Calculated properties

When Ga₄BiAs₃ in Amm2, #38 is calculated with r2SCAN+rVV10, the Ga 4s orbital occupancy per atom is 1.1, the gallium 4s band centre (filled states only, Fermi level at zero) is -7.45 eV, the Ga 4p orbital occupancy per atom is 1.9, the Bi 6s orbital occupancy per atom is 1.5, the bismuth 6s band centre (filled states only, Fermi level at zero) is -11.34 eV and the Bi 6p orbital occupancy per atom is 3.3. When Ca₂CoRhSn₄ in Amm2, #38 is calculated with DFT-r2SCAN, the Co 3d orbital occupancy per atom is 8.1, the cobalt 3d band centre (filled states only, Fermi level at zero) is -1.41 eV, the Rh 4d orbital occupancy per atom is 8.6, the rhodium 4d band centre (filled states only, Fermi level at zero) is -2.53 eV, the Sn 5s orbital occupancy per atom is 1.5 and the tin 5s band centre (filled states only, Fermi level at zero) is -7.62 eV. We ran DFT-r2SCAN on Ti₂Fe₂CoIrGa₂ in P-4m2, #115 and found that its Ir 5d orbital occupancy per atom is 8.0, its iridium 5d band centre (filled states only, Fermi level at zero) is -3.86 eV, its Ga 4s orbital occupancy per atom is 1.2, its gallium 4s band centre (filled states only, Fermi level at zero) is -8.00 eV, its Ga 4p orbital occupancy per atom is 2.6 and its gallium 4p band centre (filled states only, Fermi level at zero) is -4.03 eV. When CsPuH₂Cl₈ in P-1, #2 is calculated with r2SCAN+rVV10, the Cs 5p orbital occupancy per atom is 6.0, the occupied Cs 5p band center relative to the valence band maximum is -5.76 eV, the Pu 6d orbital occupancy per atom is 2.5, the Pu 5f orbital occupancy per atom is 4.8, the occupied Pu 5f band center relative to the valence band maximum is -1.22 eV and the H 1s orbital occupancy per atom is 0.4. We ran DFT-r2SCAN on Ga8Al3 in C2/m and found that its Ga 4s orbital occupancy per atom is 1.2, its gallium 4s band centre (filled states only, Fermi level at zero) is -5.37 eV, its Ga 4p orbital occupancy per atom is 1.9, its gallium 4p band centre (filled states only, Fermi level at zero) is -4.58 eV, its Al 3p orbital occupancy per atom is 1.8 and its aluminum 3p band centre (filled states only, Fermi level at zero) is -4.83 eV. When Ba₆Bi₂SbAt₃ in C2/m, #12 is calculated with r2SCAN+rVV10, the Sb 5s orbital occupancy per atom is 1.8, the occupied Sb 5s band center relative to the valence band maximum is -7.35 eV, the Sb 5p orbital occupancy per atom is 5.0, the occupied Sb 5p band center relative to the valence band maximum is -0.52 eV, the At 6p orbital occupancy per atom is 5.7 and the occupied At 6p band center relative to the valence band maximum is -3.44 eV. We ran r2SCAN+rVV10 on Ba2LaS3 in C2/m and found that its Ba 5p orbital occupancy per atom is 6.0, its barium 5p band centre (filled states only, Fermi level at zero) is -14.21 eV, its La 5d orbital occupancy per atom is 2.0, its La 4f orbital occupancy per atom is 0.2, its lanthanum 4f band centre (filled states only, Fermi level at zero) is -3.27 eV and its S 3p orbital occupancy per atom is 5.1. We ran DFT-r2SCAN on CaRu₂Ga₂B in P4/mmm, #123 and found that its B 2p orbital occupancy per atom is 2.3 and its boron 2p band centre (filled states only, Fermi level at zero) is -3.68 eV. When PdCuAg2 in P4/mmm is calculated with DFT-r2SCAN, the Pd 4d orbital occupancy per atom is 9.5, the palladium 4d band centre (filled states only, Fermi level at zero) is -2.25 eV, the Cu 3d orbital occupancy per atom is 9.8, the copper 3d band centre (filled states only, Fermi level at zero) is -2.11 eV, the Ag 4d orbital occupancy per atom is 9.9 and the silver 4d band centre (filled states only, Fermi level at zero) is -4.66 eV. We ran DFT-r2SCAN on Ca2Cu2Si in C2/c and found that its Cu 3d orbital occupancy per atom is 9.8, its copper 3d band centre (filled states only, Fermi level at zero) is -3.43 eV, its Si 3p orbital occupancy per atom is 4.1 and its silicon 3p band centre (filled states only, Fermi level at zero) is -2.73 eV. When Ir₃PtCu₂B₃ in Amm2, #38 is calculated with DFT-r2SCAN, the Ir 5d orbital occupancy per atom is 7.8, the iridium 5d band centre (filled states only, Fermi level at zero) is -3.98 eV, the Pt 5d orbital occupancy per atom is 8.9, the platinum 5d band centre (filled states only, Fermi level at zero) is -4.65 eV, the Cu 3d orbital occupancy per atom is 9.8 and the copper 3d band centre (filled states only, Fermi level at zero) is -2.84 eV. When Ba3Zn2In2 in C2/m is calculated with DFT-r2SCAN, the Ba 5p orbital occupancy per atom is 6.0, the barium 5p band centre (filled states only, Fermi level at zero) is -14.10 eV, the Zn 3d orbital occupancy per atom is 10, the zinc 3d band centre (filled states only, Fermi level at zero) is -7.30 eV, the In 5s orbital occupancy per atom is 1.6 and the indium 5s band centre (filled states only, Fermi level at zero) is -4.99 eV. We ran DFT-r2SCAN on V₁₂CoSn₃ in Pmmm, #47 and found that its V 3d orbital occupancy per atom is 4.0, its vanadium 3d band centre (filled states only, Fermi level at zero) is -1.56 eV, its Co 3d orbital occupancy per atom is 7.7, its cobalt 3d band centre (filled states only, Fermi level at zero) is -2.40 eV, its Sn 5s orbital occupancy per atom is 1.3 and its tin 5s band centre (filled states only, Fermi level at zero) is -8.66 eV. We ran r2SCAN+rVV10 on Ba₂AuPaTe₅ in Cmc2₁, #36 and found that its Ba 5p orbital occupancy per atom is 6.0, its occupied Ba 5p band center relative to the valence band maximum is -13.41 eV, its Au 5d orbital occupancy per atom is 9.7, its occupied Au 5d band center relative to the valence band maximum is -4.19 eV, its Pa 6d orbital occupancy per atom is 2.9 and its Pa 5f orbital occupancy per atom is 1.7. We ran DFT-r2SCAN on Y₆GaAl₅ in Cmmm, #65 and found that its Al 3p orbital occupancy per atom is 2.1 and its aluminum 3p band centre (filled states only, Fermi level at zero) is -2.28 eV. When HfNb2Mo2 in Cmcm is calculated with DFT-r2SCAN, the Hf 5d orbital occupancy per atom is 3.0, the hafnium 5d band centre (filled states only, Fermi level at zero) is -1.76 eV, the Nb 4d orbital occupancy per atom is 4.2, the niobium 4d band centre (filled states only, Fermi level at zero) is -1.87 eV, the Mo 4d orbital occupancy per atom is 5.3 and the molybdenum 4d band centre (filled states only, Fermi level at zero) is -1.79 eV. We ran DFT-r2SCAN on Sc₄AuGa₃ in P4/mmm, #123 and found that its Sc 3d orbital occupancy per atom is 1.9, its scandium 3d band centre (filled states only, Fermi level at zero) is -2.21 eV, its Au 5d orbital occupancy per atom is 9.6, its gold 5d band centre (filled states only, Fermi level at zero) is -5.30 eV, its Ga 4s orbital occupancy per atom is 1.2 and its gallium 4s band centre (filled states only, Fermi level at zero) is -6.82 eV. When C₆N₃S₂F₄ in C2/c, #15 is calculated with r2SCAN+rVV10, the F 2p orbital occupancy per atom is 5.0 and the occupied F 2p band center relative to the valence band maximum is -7.48 eV. When Ag12Ga6Sn in R-3 is calculated with DFT-r2SCAN, the Sn 5s orbital occupancy per atom is 1.6, the tin 5s band centre (filled states only, Fermi level at zero) is -7.58 eV, the Sn 5p orbital occupancy per atom is 3.2 and the tin 5p band centre (filled states only, Fermi level at zero) is -3.47 eV. When Cs₃K₂AuBi₂ in R-3m, #166 is calculated with r2SCAN+rVV10, the Cs 5p orbital occupancy per atom is 6.0, the occupied Cs 5p band center relative to the valence band maximum is -9.97 eV, the K 3p orbital occupancy per atom is 6.0, the occupied K 3p band center relative to the valence band maximum is -15.06 eV, the Au 5d orbital occupancy per atom is 9.8 and the occupied Au 5d band center relative to the valence band maximum is -3.67 eV. We ran DFT-r2SCAN on D03 Fe₃Ga and found that its Fe 3d orbital occupancy per atom is 6.8, its iron 3d band centre (filled states only, Fermi level at zero) is -2.66 eV, its Ga 4s orbital occupancy per atom is 1.3, its gallium 4s band centre (filled states only, Fermi level at zero) is -7.81 eV, its Ga 4p orbital occupancy per atom is 2.9 and its gallium 4p band centre (filled states only, Fermi level at zero) is -3.91 eV. When Ca₄Ag₃In in Pmm2, #25 is calculated with DFT-r2SCAN, the Ag 4d orbital occupancy per atom is 9.9, the silver 4d band centre (filled states only, Fermi level at zero) is -5.06 eV, the In 5s orbital occupancy per atom is 1.7, the indium 5s band centre (filled states only, Fermi level at zero) is -5.37 eV, the In 5p orbital occupancy per atom is 3.2 and the indium 5p band centre (filled states only, Fermi level at zero) is -1.49 eV. We ran r2SCAN+rVV10 on WMo₃Te₂Se₆ in P3m1, #156 and found that its Te 5p orbital occupancy per atom is 4.0, its occupied Te 5p band center relative to the valence band maximum is -3.26 eV, its Se 4p orbital occupancy per atom is 4.2 and its occupied Se 4p band center relative to the valence band maximum is -3.87 eV. We ran DFT-r2SCAN on Pd9AlSn2 in P4/mmm and found that its Sn 5p orbital occupancy per atom is 2.4 and its tin 5p band centre (filled states only, Fermi level at zero) is -4.20 eV.